First-principles data

We ran DFT (r2SCAN) on rhombohedral Sm2Co17H3 (space group #166) (remark: 4f levels left out) and found that its theoretical energy gap is 0.00 eV. We ran DFT (r2SCAN) on hexagonal CuSnNb3S6 (space group #173) and found that its crystallographic density D_x is 5.03 g/cm3, its decomposition energy (negative if stable) is 105 meV/atom and its crystal binding energy relative to isolated atoms is 4.98 eV/atom. When tetragonal Sc2Mg3Zr (space group #123) is calculated with DFT (r2SCAN), the real part of the dielectric constant at a wavelength of 633 nm is -2.2 and the ε_2 at 633 nm is 24. We ran DFT (r2SCAN) on monoclinic Ca4NiZn (space group #15) and found that its volume is 29.3 A^3/atom. We ran rMS-RPBEl on monoclinic Si2CGe (space group #5) (remark: doubtful: it includes the strain energy of another functional's geometry) and found that its formation enthalpy is 0.17 eV/atom. When hexagonal Sc2Fe6Ge3 (space group #189) is calculated with r2SCAN+SOC, the m_orb(Sc) for M ∥ a is 0.001 μB. We ran DFT (r2SCAN) on monoclinic V7Mo2 (space group #12) and found that its 46 component of the elastic stiffness tensor in Voigt notation is -4.1 GPa. When Cs2Sc2ZrSe6 (space group C2/m) is calculated with r2SCAN+rVV10, the theoretical E_g^dir is 2.01 eV. We ran DFT (PBEsol) on cubic Hf3Sb (space group #223) and found that its lowest ω_opt(Γ) (< 0 if imaginary) is 75.83 cm-1. When rhombohedral CdSnF6 (space group #148) (300 K) is calculated with DFT (r2SCAN), the cubic-to-harmonic force ratio in percent at classical thermal displacements is 21, the percentage of the inverse lifetime of heat-carrying phonons due to four-phonon collisions is 24 and the coherence contribution to lattice thermal conductivity in percent is 13. When monoclinic Ba2Ag5BiS6 (space group #12) is calculated with DFT (r2SCAN), the 11 component of the elastic stiffness tensor in Voigt notation is 74.5 GPa, the 12 component of the elastic stiffness tensor in Voigt notation is 42.0 GPa, the 13 component of the elastic stiffness tensor in Voigt notation is 42.9 GPa, the 22 component of the elastic stiffness tensor in Voigt notation is 92.6 GPa, the 23 component of the elastic stiffness tensor in Voigt notation is 37.5 GPa and the 33 component of the elastic stiffness tensor in Voigt notation is 103 GPa. When monoclinic Tl2SrNpBr8 (space group #10) is calculated with r2SCAN+rVV10, the saturation magnetization is 0.077 T. We ran DFT (r2SCAN) on Ag2Ga2GeO6 (space group C2/m) and found that its Ag-projected ⟨ω_ph⟩ is 115 cm-1, its Ga-projected ⟨ω_ph⟩ is 236 cm-1, its Ge-projected ⟨ω_ph⟩ is 280 cm-1 and its O-projected ⟨ω_ph⟩ is 488 cm-1. We ran hybrid DFT (HSE06) on the (110) surface of CuBC4N4 (space group P-43m) (ending in N over C, from the bulk band edges) and found that its surface ionization energy is 8.28 eV. When trigonal RbSrHoBr6 (space group #163) is calculated with hybrid DFT (HSE06) (remark: 4f levels left out), the theoretical E_g^dir is 5.96 eV. We ran DFT (r2SCAN) on La2Cu3AgSn4 (space group P-4m2) and found that its 5d orbital population per La atom (occupied states) is 2.2, its centre of gravity of the occupied La 5d states with respect to the Fermi energy is -2.23 eV, its 4f orbital population per La atom (occupied states) is 0.2, its centre of gravity of the occupied La 4f states with respect to the Fermi energy is -1.51 eV, its 3d orbital population per Cu atom (occupied states) is 9.7 and its centre of gravity of the occupied Cu 3d states with respect to the Fermi energy is -3.26 eV.